Calculated properties

Q: What does r²SCANh give for scheelite-type EuWO₄?
A: The unit cell volume (Z = 4) is 345.4 Å³ and the volume per atom is 14.39 Å³.